With r²SCAN, we obtain for W migration by the vacancy mechanism in NiSi (Pnma) (orthorhombic, on Ni's site, paired with a vacancy of Ni) a migration barrier (along [0 1 0]) of 2.19 eV, a top of the highest hop in which the guest moves of 2.19 eV and a upper bound on the migration barrier (in all three dimensions) of 2.60 eV. Calculations on monoclinic Si3O6I (C2/m, No. 12) (gap: G0W0, wavelength: 589, thickness: 500) with r²SCAN yield a calculated Kane energy of the transition across the least direct gap of 0.05 eV. Calculations on a hexagonal HfAuZn4(11-20) slab (P6/mmm, No. 191) (8.6 Å thick film) with MS0 yield a calculated band gap of 0.00 eV. Calculations on an orthorhombic YPdCu(130) slab (Cmcm, No. 63) with r²SCAN yield a work function of 3.44 eV. With r2SCAN+SOC, we obtain for positive charge carriers (holes) in triclinic InPSe3S (P1, No. 1) a Seebeck coefficient at 600 K (doping 1e+18 per cm³) of 630 μV/K, a Seebeck coefficient at 600 K (doping 1e+19 per cm³) of 434 μV/K, a Seebeck coefficient at 600 K (doping 1e+20 per cm³) of 257 μV/K and a Seebeck coefficient at 600 K (doping 1e+21 per cm³) of 138 μV/K. Calculations on Ba2YScO5 (Cmc21) with HSE06 yield a calculated least direct gap of 4.72 eV and a calculated band gap with spin-orbit coupling of 4.67 eV. Calculations on RbIBrF (R3m) with r2SCAN+rVV10 yield an electron density of states mass of 0.80 m_e, an effective density of conduction states at 300 K of 1.8e+19 per cm³, a distance to the next conduction band of 3.11 eV, a hole mass of 3.4 m_e, a hole density of states mass of 5.5 m_e and an effective density of valence states at 300 K of 3.3e+20 per cm³. With HSE06, we obtain for a vacancy of Cu next to interstitial H in Cu2O (Pn-3m) (remark: the host may rearrange around v_Cu(0)) a binding energy (positive if they attract) (Fermi level at the valence band's top) of 2.32 eV and a binding energy (positive if they attract) (between neutral defects) of 3.01 eV. With r²SCAN, we obtain for rhombohedral silver indium diselenide (R-3m, No. 166) a density of 7.00 g/cm³. As measured, AgInSe2 (chalcopyrite, I-42d) has a density of 5.81 g/cm³ (X-ray). With r2SCAN+rVV10, we obtain for triclinic C38H20N4O2 (P-1, No. 2) a hole mass (along b) of 1.6 m_e and a hole mass (at 2° from a) of 12 m_e. With Boltzmann equation in the hybrid HSE06, we obtain for pirquitasite (AZTS) (I-4, No. 82) a share of the lattice thermal conductivity that is tunnelling between modes at 300 K by the Boltzmann equation in HSE06 of 6.77 %, a ratio of the best direction's lattice thermal conductivity to the worst's at 300 K by the Boltzmann equation in HSE06 of 1.10, a lattice thermal conductivity in its worst direction at 300 K by the Boltzmann equation in HSE06 of 1.38 W/(m K), a mean width of the phonons, as a share of their frequency, at 300 K by the Boltzmann equation in HSE06 of 3.36 % and a mean lattice thermal conductivity in HSE06 at 300 K of 1.47 W/(m K). With r²SCAN, we obtain for monoclinic Li3Ce2PaS6 (C2/m, No. 12) a resistivity times mean free path along worst axis of 92.7 ×10⁻¹⁶ Ω m² and a spin polarisation of current of 57 %. With r2SCAN, of the electrons alone, at long wavelengths, we obtain for orthorhombic CsBeB3O6 (Pna21, No. 33) a birefringence of 0.066 and a refractive index of 1.586. With GGA-PBEsol, we obtain for tetragonal HfZr2TiReOs3 (P4mm, No. 99) a density of 14.73 g/cm³, an energy above competing phases of 49 meV/atom and a states at Fermi level of 0.51 per eV per atom. Calculations on triclinic Mg4CoO5 (P-1, No. 2) with r2SCAN+U yield a field gradient Vzz (Co) of 10.5 ×10²¹ V/m², a field gradient's asymmetry (Co) of 0.21, a quadrupole coupling size (Co) of 107 MHz and a highest NQR line (Co) of 22.8 MHz. Calculations on monoclinic TiRh4Pt4 (Cm, No. 8) with r²SCAN yield a field gradient Vzz (Ti) of -0.30 ×10²¹ V/m², a field gradient's asymmetry (Ti) of 0.32, a quadrupole coupling size (Ti) of 1.77 MHz and a highest NQR line (Ti) of 0.374 MHz. With HSE06, we obtain for a film, in (100) orientation, of ZrRu2Si2 (≈8-Å-thick layer with the outermost Ru substituted by Pd, indices in the ordered crystal's lattice basis) a calculated band gap of 0.00 eV. With r²SCAN, we obtain for rhombohedral Pt3AuSn6 (R-3m, No. 166) a states at the Fermi level per eV per atom of its element (Pt 5d) of 0.19, a states at the Fermi level per eV per atom of its element (Au 5d) of 0.10, a states at the Fermi level per eV per atom of its element (Sn 5s) of 0.093 and a states at the Fermi level per eV per atom of its element (Sn 5p) of 0.25. Calculations on Rb2PtI6 (Fm-3m) with r2SCAN+rVV10 yield a field gradient Vzz (Rb) of 0.00 ×10²¹ V/m², a field gradient Vzz (Pt) of 0.00 ×10²¹ V/m², a field gradient Vzz (I) of 80.9 ×10²¹ V/m², a field gradient's asymmetry (I) of 0.00, a quadrupole coupling size (I) of 1346 MHz and a highest NQR line (I) of 404 MHz. Calculations on trigonal Ru3Ir2Co7 (P3m1, No. 156) with PET-OMat-S (machine-learned potential) yield a formation energy of 0.08 eV per atom. With HSE06+BSE, we obtain for cubic calcium difluoride (Fm-3m, No. 225) a binding energy of the lowest direct exciton of 1.412 eV, an energy of the lowest bright exciton of 8.284 eV and a refractive index at 589 nm with excitons of 1.577. As measured, it has an exciton binding energy of 1 eV (single crystal, from exciton peak to conduction band bottom, spectra accuracy about 0.6 eV, X-ray emission/quantum yield spectra) and a refractive index of 1.431 (at 800 nm). Calculations on tetragonal CsKAl6O4N4 (P-421m, No. 113) with HSE06 yield a calculated band gap of 3.28 eV. Calculations on monoclinic Li2LaBiSeS3 (Pm, No. 6) with r²SCAN yield a formation energy of -1.45 eV per atom. With r²SCAN, we obtain for Mg3IrPt2In3 (P-62m) an interband ε2 (0.5 eV) of 78, an interband ε2 (0.75 eV) of 43, an interband ε2 (1 eV) of 31, an interband ε2 (1.25 eV) of 30, an interband ε2 (1.5 eV) of 28 and an interband ε2 (2 eV) of 14.